Calculated properties

[DFT-r2SCAN] MgSc3C in Pm-3m: volume of the unit cell (Z = 1) = 98.37 Å³
[MACE-MPA-0 (machine-learned potential)] Ba3Tl2O6 (barium thallium oxide) in I4/mmm: volume of the unit cell (Z = 2) = 421.9 Å³
[DFT-r2SCAN] ordered Ga0.5Al0.5N in I-42d: volume of the unit cell (16 atoms) = 174.4 Å³
[rVV10] C2N2S in Pbca: volume of the unit cell = 675.0 Å³, number of formula units Z = 8
[DFT-PBE] SiGe3O8 in C2: volume of the unit cell = 372.6 Å³, number of formula units Z = 2, volume per atom = 15.52 Å³
[DFT-r2SCAN] CuSi2P3 in Imm2: volume of the unit cell (12 atoms) = 214.2 Å³
[WC] SrH2 in P63/mmc: volume of the unit cell = 79.34 Å³, number of atoms in the cell = 6
[DFT-PBEsol] Mg2Cd3SSe4 in R3m: volume of the unit cell (hexagonal axes, 30 atoms) = 800.9 Å³
[DFT-r2SCAN] Ba3AgP8F48 in F222: volume of the unit cell = 3715 Å³, number of formula units Z = 4, volume per atom = 15.48 Å³
[DFT-r2SCAN] intermetallic Nb3Co8Pt in P3m1: volume of the unit cell (Z = 1) = 153.1 Å³, volume per atom = 12.76 Å³
[DFT (LDA)] Ba2SmInSe5 in Cmc21: volume of the unit cell (Z = 4) = 1016 Å³, volume per atom = 28.21 Å³
[DFT-r2SCAN] SrCl2F2 in C2/m: volume of the unit cell (Z = 2) = 221.3 Å³, volume per atom = 22.13 Å³
[r2SCAN+rVV10] CdBe4Te5 (cadmium beryllium telluride) in Cmc21: volume of the unit cell = 978.4 Å³, number of formula units Z = 4, volume per atom = 24.46 Å³
[SevenNet-l3i5 (machine-learned potential)] Li2PtSb in F-43m: volume of the unit cell = 257.3 Å³, number of formula units Z = 4, volume per atom = 16.08 Å³
[r2SCAN+U] Ba3Ni6V2O24As4 in P1: volume of the unit cell (Z = 1) = 500.8 Å³
[DFT-HSE06] BaAg2SiSe3S in Cm: volume of the unit cell (Z = 2) = 411.4 Å³
[DFT (LDA)] Heusler AlPd2Ti in Fm-3m: volume of the unit cell = 229.5 Å³, number of formula units Z = 4
[DFT-r2SCAN] SnHg3S4 (tin mercury sulfide) in P-43m: volume of the unit cell (Z = 1) = 222.6 Å³
[DFT-r2SCAN] BaSnSO2 in P4/mmm: volume of the unit cell = 89.39 Å³, number of formula units Z = 1, volume per atom = 17.88 Å³
[DFT-r2SCAN] Hf15NbO32 (hafnium niobium oxide) in P1: volume of the unit cell = 475.7 Å³, number of formula units Z = 1
[r2SCAN+SOC] Hf2TaWSi2 (hafnium tantalum tungsten silicide) in P-4m2: volume of the unit cell (Z = 1) = 103.2 Å³, volume per atom = 17.20 Å³
[DFT-r2SCAN] alpha-V2Sr2O7 in P-1: volume of the unit cell = 639.8 Å³, number of formula units Z = 4
[rev-vdW-DF2] NbO-type WN: volume of the unit cell = 68.91 Å³, number of atoms in the cell = 6, volume per atom = 11.49 Å³
[DFT-PBEsol] NaCl-type HoAs (remark: not the ground state): volume of the unit cell (Z = 4) = 187.7 Å³